First-principles data

At the r²SCAN level, Mn3ZnC (space group Pm-3m, no. 221) shows a P(E_F) of -13 %.
According to r²SCAN, Rb2Ni2US4 (space group C2/m, no. 12) has a P(E_F) of -100 %.